formula & space group & system & functional & result \\
\hline
Zr$_{5}$Cu$_{3}$ & P4/mmm & ε$_{biax}$ = +1% in the (001) plane & MACE-MPA-0 (machine-learned potential) & volume per atom 19.2 Å³/atom \\
sodium hydrogen sulfide & P2$_{1}$/m & - & DFT-r2SCAN & sodium phonon band centre 135 cm-1; hydrogen phonon band centre 1132 cm-1; sulfur phonon band centre 163 cm-1 \\
Ba2Ag6In & P-3m1 & - & DFT-r2SCAN & volume per atom 25.0 Å³/atom \\
15R-zinc sulphide & R3m & S-on-Zn antisite, position 3a, x/a = 0, y/b = 0, z/c = 0 & DD-RSH-CAM & (2-/1-) level relative to the valence band maximum 2.66 eV; (2-/1-) level's depth below the conduction band minimum 1.48 eV \\